Within DFT-r2SCAN, V_{O}–Ga_{Zr} in monoclinic zirconia is found to have a lowest energy found relative to the nearest pair (charge +1, 3.61 Å apart) of 0.93 eV, a lowest energy found relative to the nearest pair (charge +1, 3.75 Å apart) of 0.95 eV, a lowest energy found relative to the nearest pair (charge +1, 3.96 Å apart) of 0.82 eV, a lowest energy found relative to the nearest pair (charge +1, 4.31 Å apart) of 0.79 eV, a lowest energy found relative to the nearest pair (charge +1, 4.57 Å apart) of 0.88 eV and a lowest energy found relative to the nearest pair (charge +1, 4.81 Å apart) of 0.87 eV.
Zn_{Al}–S_{N} in w-aluminum nitride was studied in DFT-r2SCAN, where its lowest energy found relative to the nearest pair (charge 0, 3.08 Å apart) equals 0.44 eV, its lowest energy found relative to the nearest pair (charge 0, 3.64 Å apart) equals 0.57 eV and its lowest energy found relative to the nearest pair (charge 0, 4.37 Å apart) equals 0.61 eV.